DFT results

Lanthanum on the calcium site in CaGe4O9 (C2) (growth conditions giving the lowest defect formation energy) was studied in r2SCAN with HSE06 band edges, where its defect formation energy of the +1 charge state for EF at the valence band edge equals -3.65 eV and its defect formation energy of the -1 charge state for EF at the valence band edge equals 5.27 eV.

Within r2SCAN+rVV10 with HSE06 band edges, S on F's site in C15H13F (Cc) (in equilibrium with the phases into which the crystal would decompose) is found to have a defect formation energy of the 0 charge state for EF at the valence band edge of 0.54 eV and a defect formation energy of the -1 charge state for EF at the valence band edge of 2.96 eV.